SrAg4 in I4/mmm by r2SCAN => cell volume V (10 atoms) 232.2 Å³
Zn$_5$Au$_2$Co in #139 by PET-OMat-S (machine-learned potential) => cell volume V (16 atoms) 236.0 Å³, volume per atom 14.75 Å³
ScYN$_2$ in #12 by r2SCAN => cell volume V (16 atoms) 209.1 Å³, volume per atom 13.07 Å³
SnInAg$_2$ in #123 by PBE => cell volume V (4 atoms) 87.19 Å³